PET-OMat-S+D3(BJ) (machine-learned potential) run on Cs3LiGe4 (space group No. 62) finished: volume of the conventional unit cell (32 atoms) = 1099 Å³
PBEsol run on PtNi2 (space group No. 63) finished: unit cell volume = 144.8 Å³, number of formula units Z = 4
MACE-MPA-0 (machine-learned potential) run on CdCuZn2O4 (space group No. 10) finished: cell volume = 89.18 Å³, number of formula units Z = 1
PBEsol run on Mn2IrNi (space group No. 12) finished: cell volume V = 95.02 Å³, number of formula units Z = 2
RPBE run on CoMnO2 (space group No. 166) finished: cell volume V (hexagonal axes) = 126.3 Å³, number of atoms in the cell = 12
SevenNet-0 (machine-learned potential) run on Ba2HgO2Br2 (space group No. 12) finished: unit cell volume (14 atoms) = 390.0 Å³
r2SCAN run on Hf5ZrO3 (space group No. 157) finished: volume of the unit cell = 138.9 Å³, number of formula units Z = 1
PET-OMat-S (machine-learned potential) run on Ba2SbNbTe6 (space group No. 164) finished: volume of the unit cell = 369.9 Å³, number of atoms in the cell = 10
r2SCAN+D3(BJ)-ATM run on Ge3Si2C (space group Imm2) finished: cell volume (12 atoms) = 209.3 Å³
revPBE+D3 run on CaSi2B2O8 (space group Pnma) finished: unit cell volume = 549.1 Å³, number of atoms in the cell = 52
PBEsol run on La3Zn2 (space group No. 139) finished: unit cell volume = 267.4 Å³, number of atoms in the cell = 10, volume per atom = 26.74 Å³
SevenNet-0 (machine-learned potential) run on Sr4Br3Cl5 (space group No. 6) finished: conventional cell volume = 403.7 Å³, number of formula units Z = 1